Formula & Space group & Functional & Sulfidation energy with H2S [eV per H₂S] \\
\hline
Ag6SiO4(SO4) & I4_1/amd & r2SCAN & -3.91 \\